Calculated properties

When BaSe₄V [R-3c, #167] is calculated with r2SCAN, the density is 5.30 g/cm^3, the decomposition energy ΔE_d (compound minus competing phases) is 6 meV/atom and the E_coh is 4.04 eV/atom.

When Cd₁₃Li₂Sn₂Te₁₆ [P-42m, #111] is calculated with r2SCAN+rVV10, the density is 5.44 g/cm^3, the decomposition energy ΔE_d (compound minus competing phases) is 77 meV/atom and the E_coh is 2.52 eV/atom.

When Ga2RuO6 [P21/c] is calculated with r2SCAN, the density is 5.62 g/cm^3, the decomposition energy ΔE_d (compound minus competing phases) is 62 meV/atom and the E_coh is 4.72 eV/atom.

We ran a learned potential on a-Ge₀.₁₅As₀.₃₄Te₀.₅₁ and found that its density is 5.180 g/cm^3, its number of atoms per unit volume is 30.752 atoms/nm³ and its mean coordination number ⟨r⟩ is 2.716.

When Ba₈NiPt₇Si₈ [R3, #146] is calculated with r2SCAN, the density is 7.75 g/cm^3, the decomposition energy ΔE_d (compound minus competing phases) is 5 meV/atom, the E_coh is 5.09 eV/atom and the N(E_F) is 0.21 per eV per atom.

When a-Si₀.₅₁Al₀.₄₁Ti₀.₀₈O₁.₇₉₅ is calculated with a learned potential, the density is 2.475 g/cm^3, the number of atoms per unit volume is 71.918 atoms/nm³ and the average cation coordination number is 4.166.

When tetragonal BaO₂ [I4/mmm, #139] is calculated with r2SCAN, the density is 5.65 g/cm^3, the decomposition energy ΔE_d (compound minus competing phases) is -208 meV/atom and the E_coh is 4.66 eV/atom. In the lab, BaO2 (I4/mmm) shows a density of 5.43 g/cm³ (tetragonal).

When Mg2ZnP2 [P3m1] is calculated with r2SCAN, the density is 3.19 g/cm^3, the decomposition energy ΔE_d (compound minus competing phases) is 15 meV/atom and the E_coh is 2.97 eV/atom.

We ran r2SCAN on F₃N₂PSr₆ [C2/m, #12] and found that its density is 4.09 g/cm^3.

We ran r2SCAN on Hf2Pd3Cu [P4mm] and found that its density is 12.50 g/cm^3, its decomposition energy ΔE_d (compound minus competing phases) is -17 meV/atom, its E_coh is 5.52 eV/atom and its N(E_F) is 0.30 per eV per atom.

When defect chalcopyrite Al₂HgTe₄ is calculated with r2SCAN+rVV10, the density is 5.65 g/cm^3, the decomposition energy ΔE_d (compound minus competing phases) is -28 meV/atom and the E_coh is 3.06 eV/atom. Experimentally, it has a density of 5.81 g/cm³ (defect chalcopyrite, structure assignment marked uncertain).

We ran r2SCAN on Zr3Rh2IrZn3 [P-62m] and found that its density is 9.50 g/cm^3.

When a-La₀.₆₄Ti₀.₃₆O₁.₆₈ is calculated with r2SCAN+rVV10 (remark: a learned potential made the glass), the density is 5.557 g/cm^3, the elastic modulus (E) is 91.793 GPa, the average cation coordination number is 6.422, the avg. bond length is 2.330 angstrom and the E_form is -3.640 eV/atom.

When AgCaY [I4mm, #107] is calculated with r2SCAN, the density is 4.49 g/cm^3.

When O3-type CrKO₂ is calculated with r2SCAN+U, the density is 4.25 g/cm^3 and the decomposition energy ΔE_d (compound minus competing phases) is -66 meV/atom.

When Ag₂BiSnTe₄ [Cmmm, #65] is calculated with r2SCAN, the density is 7.529 g/cm^3 and the ⟨d_NN⟩ is 3.062 angstrom.

We ran r2SCAN+U on LiMg7V15PO32 [P1] and found that its density is 4.18 g/cm^3 and its decomposition energy ΔE_d (compound minus competing phases) is 45 meV/atom.

We ran r2SCAN on GaLu₄Te₃ [P2/c, #13] and found that its density is 8.83 g/cm^3, its decomposition energy ΔE_d (compound minus competing phases) is -10 meV/atom, its E_coh is 4.59 eV/atom and its N(E_F) is 0.28 per eV per atom.

We ran r2SCAN on Pt₂Rh [Immm, #71] (NM calculation) and found that its density is 18.48 g/cm^3, its E_coh is 5.61 eV/atom and its N(E_F) is 1.897 per eV per atom.

When Ba₂Ga₄PdZn₃ [P-4m2, #115] is calculated with r2SCAN, the density is 6.50 g/cm^3.

When CaFe₂O₁₀P₂ [Fddd, #70] is calculated with r2SCAN+U, the density is 3.80 g/cm^3.

When C₂TaW [Imm2, #44] is calculated with r2SCAN, the density is 14.76 g/cm^3, the decomposition energy ΔE_d (compound minus competing phases) is 227 meV/atom, the E_coh is 7.99 eV/atom and the N(E_F) is 0.52 per eV per atom.

We ran r2SCAN on CoIr₂Te₄ [Fd-3m, #227] and found that its density is 9.34 g/cm^3, its decomposition energy ΔE_d (compound minus competing phases) is 77 meV/atom and its E_coh is 4.22 eV/atom.

We ran r2SCAN on GaNaSe₂ [I4/mcm, #140] and found that its density is 4.49 g/cm^3, its decomposition energy ΔE_d (compound minus competing phases) is 21 meV/atom and its E_coh is 3.24 eV/atom.

When Ir3Zn [P4/mmm] is calculated with r2SCAN, the density is 18.99 g/cm^3, the ⟨d_NN⟩ is 2.691 angstrom, the unit-cell parameter a is 2.733 angstrom, the lattice parameter c is 7.519 angstrom and the avg. NN distance at the Ir site (12 neighbors) is 2.706 angstrom.

When Ag₄Hf₃Sc [I4mm, #107] is calculated with r2SCAN, the density is 10.81 g/cm^3, the ⟨d_NN⟩ is 2.886 angstrom, the unit-cell parameter a is 4.858 angstrom, the lattice parameter c is 13.17 angstrom and the avg. NN distance at the Hf site (14 neighbors) is 3.159 angstrom.

When Y2V3Ni [C2] (no spin) is calculated with r2SCAN, the density is 6.05 g/cm^3, the E_coh is 4.31 eV/atom and the N(E_F) is 1.16 per eV per atom.

When NiAs-type BeTe [P63/mmc] is calculated with r2SCAN, the density is 5.843 g/cm^3, the ⟨d_NN⟩ is 2.689 angstrom, the unit-cell parameter a is 3.855 angstrom, the lattice parameter c is 6.035 angstrom and the min. NN distance for Be is 2.689 angstrom. When BeTe (F-43m) is measured, the density is 5.09 g/cm³.

We ran r2SCAN on CaCd₂Cl₆ [P-31m, #162] and found that its density is 3.42 g/cm^3, its decomposition energy ΔE_d (compound minus competing phases) is 12 meV/atom and its E_coh is 3.15 eV/atom.

We ran r2SCAN on Co₄MgSc₅ [R-3m, #166] and found that its density is 4.74 g/cm^3, its decomposition energy ΔE_d (compound minus competing phases) is 76 meV/atom, its E_coh is 4.26 eV/atom and its N(E_F) is 0.61 per eV per atom.

We ran r2SCAN on amorphous Fe72Co15B13 (remark: a learned potential made the glass) and found that its density is 7.62 g/cm^3.

We ran r2SCAN on a-Fe₀.₆₇Hf₀.₁₃Si₀.₂ (remark: a learned potential made the glass) and found that its density is 8.407 g/cm^3, its mean coordination is 12.345, its avg. bond length is 2.644 angstrom and its E_form is -0.135 eV/atom.